DFT results

Within DFT-r2SCAN, LaFe2B6 [Immm, orthorhombic] is found to have a formation energy of -0.40 eV/atom.

Within DFT-HSE06, C16H11N4O3Re [P-1, triclinic] is found to have a calculated least direct gap of 2.67 eV, a calculated band gap with spin-orbit coupling of 2.66 eV and a calculated least direct gap with spin-orbit coupling of 2.66 eV.